Computed values

[DFT-r2SCAN] orthorhombic FeMnNi3 in #63, at 10 GPa: longest Mn bond length in the first coordination shell = 2.643 angstrom, (V − V0)/V0 = -4.944 %